Calculated properties

Calculations on 1L-WS$_2$ contacted by Sb(0001) with r2SCAN+rVV10 yield a rigid work of separation of 0.254 J m⁻², an interfacial separation d$_{int}$ of 3.45 Å, a contact work function of 4.209 eV and a change in vacuum level upon adsorption of the 2D material of -0.002 eV.
Calculations on Fm$\bar{3}$m PbS(111) with a Pmn2$_1$ Cu$_2$HgSiS$_4$(010) overlayer with r2SCAN+rVV10 with HSE06 band edges yield a valence band offset (Cu$_2$HgSiS$_4$ relative to PbS) of -1.58 eV.